Calculations on tetragonal BaIn$_{6}$Sn$_{2}$ intermetallic (space group P4/mmm) with DFT-r2SCAN yield an energy above the convex hull of 93 meV atom⁻¹, a cohesive energy of 2.75 eV atom⁻¹, a DOS(E$_{F}$) of 0.45 per eV per atom, a γ$_{bare}$ of 9.54 mJ/(mol K²), a mass density of 6.64 g/cm3 and a SOC-corrected formation energy of -0.196 eV atom⁻¹.
Calculations on Cs3La2PaS6 (space group C2/m) with r2SCAN+rVV10 yield an energy above the convex hull of 22 meV atom⁻¹, a cohesive energy of 5.03 eV atom⁻¹, a DOS(E$_{F}$) of 0.55 per eV per atom, a γ$_{bare}$ of 15.7 mJ/(mol K²), a mass density of 4.89 g/cm3 and a SOC-corrected formation energy of -2.025 eV atom⁻¹.
Calculations on tetragonal Ge$_{2}$Mn$_{6}$N (space group P$\bar{4}$m2) with DFT-r2SCAN yield an energy above the convex hull of 20 meV atom⁻¹, a cohesive energy of 3.82 eV atom⁻¹, a DOS(E$_{F}$) of 0.52 per eV per atom, a γ$_{bare}$ of 11.07 mJ/(mol K²) and a mass density of 6.58 g/cm3.
Calculations on monoclinic Y$_{2}$Au$_{4}$Zn intermetallic (space group C2/m) with DFT-r2SCAN yield an energy above the convex hull of 88 meV atom⁻¹, a cohesive energy of 4.07 eV atom⁻¹, a DOS(E$_{F}$) of 0.41 per eV per atom, a γ$_{bare}$ of 6.86 mJ/(mol K²), a mass density of 11.84 g/cm3 and a SOC-corrected formation energy of -0.734 eV atom⁻¹.
Calculations on Ni6Si5 (space group P21/m) with DFT-r2SCAN yield an energy above the convex hull of 32 meV atom⁻¹, a cohesive energy of 5.12 eV atom⁻¹, a DOS(E$_{F}$) of 0.16 per eV per atom, a γ$_{bare}$ of 4.1 mJ/(mol K²) and a mass density of 6.22 g/cm3.
With DFT-r2SCAN, we obtain for Mg16TaAl12 (space group I-43m) an energy above the convex hull of 69 meV atom⁻¹, a cohesive energy of 2.70 eV atom⁻¹, a DOS(E$_{F}$) of 0.47 per eV per atom, a γ$_{bare}$ of 31.9 mJ/(mol K²), a mass density of 2.66 g/cm3 and a SOC-corrected formation energy of 0.004 eV atom⁻¹.
Calculations on tetragonal V$_{5}$MoFe$_{4}$ intermetallic (space group P4/mmm) with DFT-r2SCAN yield an energy above the convex hull of 57 meV atom⁻¹, a cohesive energy of 4.82 eV atom⁻¹, a DOS(E$_{F}$) of 0.68 per eV per atom, a γ$_{bare}$ of 16.1 mJ/(mol K²) and a mass density of 7.28 g/cm3.
Calculations on orthorhombic plutonium osmium boride PuOsB$_{4}$ (space group Cmmm) with DFT-r2SCAN yield an energy above the convex hull of 0.0 meV atom⁻¹, a cohesive energy of 6.59 eV atom⁻¹, a DOS(E$_{F}$) of 0.32 per eV per atom, a γ$_{bare}$ of 4.62 mJ/(mol K²), a mass density of 12.81 g/cm3 and a SOC-corrected formation energy of -0.579 eV atom⁻¹.
With DFT-r2SCAN, we obtain for PtSe2 (space group Cmcm) an energy above the convex hull of 113 meV atom⁻¹, a cohesive energy of 3.92 eV atom⁻¹, a DOS(E$_{F}$) of 0.30 per eV per atom, a γ$_{bare}$ of 2.10 mJ/(mol K²), a mass density of 9.65 g/cm3 and a SOC-corrected formation energy of -0.330 eV atom⁻¹. In experiments on PtSe2 (P-3m1), the density is 9.53 g/cm³.
With DFT-r2SCAN, we obtain for Ca2Rh4AgSb3 (space group P-4m2) an energy above the convex hull of 62 meV atom⁻¹, a cohesive energy of 4.29 eV atom⁻¹, a DOS(E$_{F}$) of 0.56 per eV per atom, a γ$_{bare}$ of 13.1 mJ/(mol K²), a mass density of 7.77 g/cm3 and a SOC-corrected formation energy of -0.638 eV atom⁻¹.
With DFT-r2SCAN, we obtain for Na2MnVSe4 (space group P2/m) an energy above the convex hull of 0.0 meV atom⁻¹, a cohesive energy of 3.61 eV atom⁻¹, a DOS(E$_{F}$) of 0.34 per eV per atom, a γ$_{bare}$ of 6.48 mJ/(mol K²) and a mass density of 4.59 g/cm3.
With DFT-r2SCAN, we obtain for tetragonal scandium cobalt ruthenium boride ScCo$_{2}$RuB (space group P4/mmm) an energy above the convex hull of 100 meV atom⁻¹, a cohesive energy of 5.53 eV atom⁻¹, a DOS(E$_{F}$) of 0.40 per eV per atom, a γ$_{bare}$ of 4.70 mJ/(mol K²) and a mass density of 7.41 g/cm3.
Calculations on cubic Sc$_{12}$Ni$_{6}$Au intermetallic (space group Im$\bar{3}$) with DFT-r2SCAN yield an energy above the convex hull of 38 meV atom⁻¹, a cohesive energy of 4.58 eV atom⁻¹, a DOS(E$_{F}$) of 0.92 per eV per atom, a γ$_{bare}$ of 41.2 mJ/(mol K²), a mass density of 5.07 g/cm3 and a SOC-corrected formation energy of -0.393 eV atom⁻¹.
Calculations on monoclinic Ba$_{3}$IrZn intermetallic (space group P2$_{1}$/m) with r2SCAN+rVV10 yield an energy above the convex hull of 64 meV atom⁻¹, a cohesive energy of 3.37 eV atom⁻¹, a DOS(E$_{F}$) of 0.70 per eV per atom, a γ$_{bare}$ of 8.30 mJ/(mol K²), a mass density of 5.85 g/cm3 and a SOC-corrected formation energy of -0.161 eV atom⁻¹.
With DFT-r2SCAN, we obtain for monoclinic Co$_{5}$Ni$_{3}$Al$_{18}$ intermetallic (space group Cm) an energy above the convex hull of 7 meV atom⁻¹, a cohesive energy of 4.39 eV atom⁻¹, a DOS(E$_{F}$) of 0.19 per eV per atom, a γ$_{bare}$ of 11.4 mJ/(mol K²) and a mass density of 4.50 g/cm3.
Calculations on hexagonal At$_{3}$V (space group P6$_{3}$/mcm) with r2SCAN+rVV10 yield an energy above the convex hull of 11 meV atom⁻¹, a DOS(E$_{F}$) of 0.85 per eV per atom, a γ$_{bare}$ of 8.04 mJ/(mol K²), a mass density of 7.56 g/cm3 and a SOC-corrected formation energy of -0.372 eV atom⁻¹.
Calculations on hexagonal LaPt$_{2}$Ga intermetallic (space group P6$_{3}$/mmc) with DFT-r2SCAN yield an energy above the convex hull of 47 meV atom⁻¹, a cohesive energy of 5.61 eV atom⁻¹, a DOS(E$_{F}$) of 0.43 per eV per atom, a γ$_{bare}$ of 4.04 mJ/(mol K²), a mass density of 11.97 g/cm3 and a SOC-corrected formation energy of -1.041 eV atom⁻¹.
Calculations on orthorhombic ordered ScAs$_{0.25}$P$_{0.75}$ (space group Cmmm) with DFT-r2SCAN yield an energy above the convex hull of 4 meV atom⁻¹, a cohesive energy of 5.31 eV atom⁻¹, a DOS(E$_{F}$) of 0.11 per eV per atom, a γ$_{bare}$ of 0.50 mJ/(mol K²) and a mass density of 3.75 g/cm3.
Calculations on dysprosium rhodium silicide (DyRh2Si2) (space group I4/mmm) with DFT-r2SCAN yield an energy above the convex hull of 0.0 meV atom⁻¹, a DOS(E$_{F}$) of 0.43 per eV per atom, a γ$_{bare}$ of 5.05 mJ/(mol K²) and a mass density of 8.72 g/cm3.
With DFT-r2SCAN, we obtain for trigonal YScAg$_{2}$Sn$_{2}$ intermetallic (space group P3m1) an energy above the convex hull of 4 meV atom⁻¹, a cohesive energy of 3.98 eV atom⁻¹, a DOS(E$_{F}$) of 0.15 per eV per atom, a γ$_{bare}$ of 2.10 mJ/(mol K²), a mass density of 7.17 g/cm3 and a SOC-corrected formation energy of -0.580 eV atom⁻¹.
With DFT-r2SCAN, we obtain for orthorhombic Zr$_{5}$Mn$_{4}$Al intermetallic (space group Pmmm) an energy above the convex hull of 120 meV atom⁻¹, a cohesive energy of 4.60 eV atom⁻¹, a DOS(E$_{F}$) of 0.70 per eV per atom, a γ$_{bare}$ of 16.6 mJ/(mol K²) and a mass density of 6.17 g/cm3.
Calculations on trigonal BNSn$_{2}$Ti$_{4}$ (space group P$\bar{3}$m1) with DFT-r2SCAN yield an energy above the convex hull of 70 meV atom⁻¹, a cohesive energy of 5.39 eV atom⁻¹, a DOS(E$_{F}$) of 0.44 per eV per atom, a γ$_{bare}$ of 8.32 mJ/(mol K²), a mass density of 6.21 g/cm3 and a SOC-corrected formation energy of -0.860 eV atom⁻¹.
With r2SCAN+rVV10, we obtain for monoclinic silver indium bromide Ag$_{3}$InBr$_{8}$ (space group C2/m) an energy above the convex hull of 17 meV atom⁻¹, a cohesive energy of 2.55 eV atom⁻¹, a DOS(E$_{F}$) of 0.58 per eV per atom, a γ$_{bare}$ of 16.4 mJ/(mol K²) and a mass density of 5.37 g/cm3.
With r2SCAN+rVV10, we obtain for Ba4GeI3 (space group P2/c) an energy above the convex hull of 3 meV atom⁻¹, a cohesive energy of 3.65 eV atom⁻¹, a DOS(E$_{F}$) of 0.35 per eV per atom, a γ$_{bare}$ of 6.64 mJ/(mol K²), a mass density of 4.88 g/cm3 and a SOC-corrected formation energy of -1.474 eV atom⁻¹.
With DFT-r2SCAN, we obtain for hexagonal MgAu$_{2}$Al intermetallic (space group P6$_{3}$/mmc) an energy above the convex hull of 0.0 meV atom⁻¹, a cohesive energy of 3.57 eV atom⁻¹, a DOS(E$_{F}$) of 0.21 per eV per atom, a γ$_{bare}$ of 1.96 mJ/(mol K²), a mass density of 10.35 g/cm3 and a SOC-corrected formation energy of -0.560 eV atom⁻¹.
Calculations on Hf6VAs2 (space group P-62m) with DFT-r2SCAN yield an energy above the convex hull of 78 meV atom⁻¹, a cohesive energy of 5.96 eV atom⁻¹, a DOS(E$_{F}$) of 0.67 per eV per atom, a γ$_{bare}$ of 14.31 mJ/(mol K²), a mass density of 12.22 g/cm3 and a SOC-corrected formation energy of -0.564 eV atom⁻¹.
With DFT-r2SCAN, we obtain for monoclinic bilayer calcium ruthenate (Ca3Ru2O7) (space group P2/c) an energy above the convex hull of 30 meV atom⁻¹, a cohesive energy of 5.46 eV atom⁻¹, a DOS(E$_{F}$) of 0.28 per eV per atom, a γ$_{bare}$ of 7.8 mJ/(mol K²) and a mass density of 4.95 g/cm3.
With DFT-r2SCAN, we obtain for Ge14Si15P3 (space group P1) an energy above the convex hull of 94 meV atom⁻¹, a cohesive energy of 4.14 eV atom⁻¹, a DOS(E$_{F}$) of 0.18 per eV per atom, a γ$_{bare}$ of 13.4 mJ/(mol K²) and a mass density of 3.79 g/cm3.
Calculations on Sr2ScRh4Sb3 (space group P-4m2) with DFT-r2SCAN yield an energy above the convex hull of 48 meV atom⁻¹, a cohesive energy of 4.57 eV atom⁻¹, a DOS(E$_{F}$) of 0.47 per eV per atom, a γ$_{bare}$ of 11.1 mJ/(mol K²), a mass density of 7.63 g/cm3 and a SOC-corrected formation energy of -0.868 eV atom⁻¹.
With DFT-r2SCAN, we obtain for hexagonal YPt$_{2}$In$_{3}$ intermetallic (space group P6/mmm) an energy above the convex hull of 231 meV atom⁻¹, a cohesive energy of 4.42 eV atom⁻¹, a DOS(E$_{F}$) of 0.37 per eV per atom, a γ$_{bare}$ of 5.22 mJ/(mol K²), a mass density of 10.73 g/cm3 and a SOC-corrected formation energy of -0.612 eV atom⁻¹.
Calculations on monoclinic titanium oxide Ti$_{5}$O (space group C2/c) with DFT-r2SCAN yield an energy above the convex hull of 12 meV atom⁻¹, a cohesive energy of 5.39 eV atom⁻¹, a DOS(E$_{F}$) of 0.64 per eV per atom, a γ$_{bare}$ of 9.00 mJ/(mol K²) and a mass density of 4.75 g/cm3.
With DFT-r2SCAN, we obtain for CaTaGe3 (space group P63/mmc) an energy above the convex hull of 81 meV atom⁻¹, a cohesive energy of 4.72 eV atom⁻¹, a DOS(E$_{F}$) of 0.23 per eV per atom, a γ$_{bare}$ of 2.70 mJ/(mol K²), a mass density of 7.19 g/cm3 and a SOC-corrected formation energy of -0.390 eV atom⁻¹.